SCAN+rVV10 predicts that ZnP2 (Pna21) has a unit cell volume of 231.0 Å³, a number of atoms in the cell of 12 and a volume per atom of 19.25 Å³. HSE06 gives Se (Pm-3m) a conventional cell volume (1 atom) of 21.66 Å³.